When orthorhombic GaNi in Cmcm is calculated with LDA, the electronic density of states near the Fermi level (within about 0.2 eV) is 0.447 states/eV per atom and the average Fermi velocity is 5.883 10⁵ m/s.
When Pd3Co2In2 in C2/m (+3% biaxial strain in the (100) plane) is calculated with r²SCAN, the electronic density of states near the Fermi level (within about 0.2 eV) is 0.480 states/eV per atom, the near-E_F spin polarization is -36.55 % and the maximum spin magnetic moment on a single atom is 1.936 μB.
When orthorhombic Al3Pt5 in Cmmm is calculated with HSE06, the electronic density of states near the Fermi level (within about 0.2 eV) is 0.249 states/eV per atom.
We ran SOGGA on ScRhCu4 in F-43m (on the lattice of TiRhCu4) and found that its electronic density of states near the Fermi level (within about 0.2 eV) is 0.664 states/eV per atom.
When tetragonal Ni4Y2MgSi3 in P-4m2 is calculated with HSE06, the electronic density of states near the Fermi level (within about 0.2 eV) is 0.384 states/eV per atom.
When tetragonal ZnIr2V in P4/mmm ((001) biaxial strain, ε_∥ = +2%, ε_⊥ = 0) is calculated with PBEsol, the electronic density of states near the Fermi level (within about 0.2 eV) is 0.776 states/eV per atom, the average Fermi velocity is 4.826 10⁵ m/s, the E_strain is 17.98 meV atom⁻¹ and the mean in-plane normal stress in the tension-positive convention is 10.17 GPa.
We ran r²SCAN on Pd8Al in I4/mmm and found that its electronic density of states near the Fermi level (within about 0.2 eV) is 1.037 states/eV per atom.
When tetragonal RhTaZr2 in P4/mmm (at the lattice parameters of Ti2TaRh) is calculated with PBEsol, the electronic density of states near the Fermi level (within about 0.2 eV) is 0.761 states/eV per atom, the average Fermi velocity is 4.730 10⁵ m/s, the intraband plasma frequency ω_p (isotropic average) is 6.170 eV, the in-plane Drude plasma frequency is 6.685 eV, the ω_p ∥ c is 4.983 eV and the direction-averaged ρλ is 7.585 10⁻¹⁶ Ω m².
When orthorhombic WNbGe2Si2 in Cmmm is calculated with PBEsol, the electronic density of states near the Fermi level (within about 0.2 eV) is 0.270 states/eV per atom, the G_VRH is 154.6 GPa, the Young's modulus E in the Hill approximation is 365.0 GPa, the intraband plasma frequency ω_p (isotropic average) is 4.186 eV, the direction-averaged ρλ is 17.61 10⁻¹⁶ Ω m² and the Hill-averaged Poisson ratio is 0.180.
When trigonal HfNbC in P3m1 (at the lattice parameters of NbWC) is calculated with PBEsol, the electronic density of states near the Fermi level (within about 0.2 eV) is 0.722 states/eV per atom, the average Fermi velocity is 3.587 10⁵ m/s, the intraband plasma frequency ω_p (isotropic average) is 4.842 eV, the in-plane Drude plasma frequency is 5.126 eV, the ω_p ∥ c is 4.216 eV and the direction-averaged ρλ is 8.679 10⁻¹⁶ Ω m².
When Ru2RhAl3 in P4/mmm is calculated with WC, the electronic density of states near the Fermi level (within about 0.2 eV) is 0.642 states/eV per atom.
When tetragonal Cd2Sn2PbTe5 in I4mm is calculated with r2SCAN-L, the electronic density of states near the Fermi level (within about 0.2 eV) is 0.117 states/eV per atom.
We ran SOGGA on TiTaCr4 in F-43m and found that its electronic density of states near the Fermi level (within about 0.2 eV) is 0.624 states/eV per atom.
When Y5CoHg4 in P4/mmm (at 2 GPa) is calculated with r²SCAN, the electronic density of states near the Fermi level (within about 0.2 eV) is 0.642 states/eV per atom and the near-E_F spin polarization is 1.70 %.
We ran MS-B86bl on hexagonal AlMoTiN in P-6m2 and found that its electronic density of states near the Fermi level (within about 0.2 eV) is 0.496 states/eV per atom.
When orthorhombic AuZr2B2 in Cmmm (at the lattice parameters of Ti2AuB2) is calculated with r2SCAN+SOC, the electronic density of states near the Fermi level (within about 0.2 eV) is 0.319 states/eV per atom.